Simulation summary

* ZrNbCr4 (F-43m, no. 216): MACE-MPA-0 (machine-learned potential) lowest optical phonon at the zone centre (negative if imaginary) 159.5 cm⁻¹
* SnGe (P3m1), +1.5% biaxial strain in the (11-20) plane, other dimensions held: DFT (PBEsol) lowest optical phonon at the zone centre (negative if imaginary) 34.77 cm⁻¹
* AgAuS2 (C2/m, no. 12): rVV10 lowest optical phonon at the zone centre (negative if imaginary) 47.87 cm⁻¹
* ordered Cs0.5Rb0.5AgSe (P4mm, no. 99), lattice fixed to that of CsRbNa2Se2: r2SCAN+D3(BJ) lowest optical phonon at the zone centre (negative if imaginary) 29.51 cm⁻¹
* bismuth trifluoride (Cmcm, no. 63): PBEsol+D3(BJ) lowest optical phonon at the zone centre (negative if imaginary) 52.44 cm⁻¹
* ordered K0.5Na0.5CuBr2 (I222, no. 23): PET-OMat-S (machine-learned potential) lowest optical phonon at the zone centre (negative if imaginary) 38.35 cm⁻¹
* Ti4WCo3 (P4/mmm, no. 123): DFT (PBEsol) lowest optical phonon at the zone centre (negative if imaginary) 68.26 cm⁻¹
* ordered In0.8Ga0.2As0.2Sb0.8 (Imm2, no. 44), +2.4% (001) biaxial strain: PET-OMat-S (machine-learned potential) lowest optical phonon at the zone centre (negative if imaginary) 35.15 cm⁻¹
* Nb2Au (I4/mcm, no. 140): DFT (PBEsol) lowest optical phonon at the zone centre (negative if imaginary) 29.11 cm⁻¹
* Ba4Pb3O10 (I4/mmm): DFT (PBEsol) lowest optical phonon at the zone centre (negative if imaginary) 27.70 cm⁻¹
* SnMn2S6 (P-3m1, no. 164), lattice fixed to that of TiMn2S6: r2SCAN+rVV10 lowest optical phonon at the zone centre (negative if imaginary) 27.61 cm⁻¹
* Sn2AsSe (R-3m, no. 166): hybrid DFT (HSE06) lowest optical phonon at the zone centre (negative if imaginary) -41.58 cm⁻¹
* ZrAs2O6F2 (P-3m1, no. 164), lattice fixed to that of ZrP2O6F2: HSE06+D3 lowest optical phonon at the zone centre (negative if imaginary) -114.0 cm⁻¹
* RuAgZnSn (F-43m, no. 216), lattice fixed to that of RuRhZnSn: hybrid DFT (HSE06) (remark: doubtful: differences from other cells or methods may come from unequal k-meshes, smearings or other settings) lowest optical phonon at the zone centre (negative if imaginary) 146.5 cm⁻¹
* ScHfN (P-6m2): SevenNet-l3i5 (machine-learned potential) lowest optical phonon at the zone centre (negative if imaginary) 35.85 cm⁻¹
* ZnGa2SnN4 (Pmm2): PET-OMAD-S (machine-learned potential) lowest optical phonon at the zone centre (negative if imaginary) 111.6 cm⁻¹